DFT results

Crystal & Symmetry & Theory & Result \\
\hline
Sr8Bi2Sb3 & Cmmm & r²SCAN+rVV10 & Sr 4d PDOS at E$_F$ (states/eV/Sr atom) 0.25; Bi 6s PDOS at E$_F$ (states/eV/Bi atom) 0.016; Bi 6p PDOS at E$_F$ (states/eV/Bi atom) 0.070; Sb 5s PDOS at E$_F$ (states/eV/Sb atom) 0.031; Sb 5p PDOS at E$_F$ (states/eV/Sb atom) 0.052 \\
intermetallic La$_5$AuIn$_4$ & P4/mmm & r2SCAN & La 5d PDOS at E$_F$ (states/eV/La atom) 0.95; La 4f PDOS at E$_F$ (states/eV/La atom) 0.095; Au 5d PDOS at E$_F$ (states/eV/Au atom) 0.13; In 5s PDOS at E$_F$ (states/eV/In atom) 0.034; In 5p PDOS at E$_F$ (states/eV/In atom) 0.35 \\
Ti4Nb2In & C2/m & r2SCAN & Ti 3d PDOS at E$_F$ (states/eV/Ti atom) 0.93; Nb 4d PDOS at E$_F$ (states/eV/Nb atom) 0.89; In 5s PDOS at E$_F$ (states/eV/In atom) 0.025; In 5p PDOS at E$_F$ (states/eV/In atom) 0.22 \\
intermetallic Hf$_6$CoZn$_5$ & Immm & r2SCAN & Hf 5d PDOS at E$_F$ (states/eV/Hf atom) 0.78; Co 3d PDOS at E$_F$ (states/eV/Co atom) 0.19; Zn 3d PDOS at E$_F$ (states/eV/Zn atom) 0.011 \\